DFT results

When triclinic C$_{16}$H$_{10}$ZnN$_{4}$O$_{2}$ (P$\bar{1}$) (+1.2% strain applied along the [100] axis) is calculated with SevenNet-l3i5+D3(BJ) (machine-learned potential), the volume is 9.4 Å³ per atom.
When hole-type charge carriers in orthorhombic BaErCuS$_{3}$ (Cmcm) is calculated with HSE, the Seebeck coefficient at 300 K and a carrier concentration of 1e+18 cm⁻³ is 494 uV/K, the Seebeck coefficient at 300 K and a carrier concentration of 1e+19 cm⁻³ is 302 uV/K, the Seebeck coefficient at 300 K and a carrier concentration of 1e+20 cm⁻³ is 153 uV/K and the Seebeck coefficient at 300 K and a carrier concentration of 1e+21 cm⁻³ is 59 uV/K.
When monoclinic C$_{2}$O$_{2}$F$_{6}$ (C2) is calculated with HSE, the calculated smallest direct gap is 7.61 eV.
We ran r2SCAN+D3(BJ) on monoclinic TaWSe$_{3}$S (Pm) ((001) biaxial strain, ε$_{∥}$ = +1.5%, ε$_{⊥}$ = 0) and found that its calculated energy gap is 0.00 eV.